First-principles data

SCAN+rVV10 run on villiaumite (NaF) finished: volume of the conventional unit cell = 93.70 Å³, number of atoms in the cell = 8
DFT (LDA) run on MoSeTe (P-3m1) finished: volume of the conventional unit cell (Z = 2) = 130.3 Å³
DFT-PBE run on PdCo3GeSi3 (Pm) finished: volume of the unit cell (8 atoms) = 103.8 Å³, volume per atom = 12.98 Å³
TM run on RbMgCuTe2 (I-4m2) finished: conventional cell volume = 286.8 Å³, number of formula units Z = 2